Calculated properties

* Gd2Au2Sn (space group P4/mbm), (100) surface, 3.9 Å film: LDA+U spin polarization near the Fermi level 14.22 %, maximum site-projected spin moment 6.979 μB